DFT results

DFT-r2SCAN run on orthorhombic NiScTh (Ima2) finished: magnetic moment = 0.00 μB per formula unit
r2SCANh run on monoclinic Nb12Ga3BO36 (Cm) finished: magnetic moment = 0.00 μB per formula unit
DFT-r2SCAN run on L12 Pd3Cr finished: magnetic moment = 0.00 μB per formula unit
DFT-r2SCAN run on ScZrCoGe2 (C2/m) finished: magnetic moment = 0.00 μB per formula unit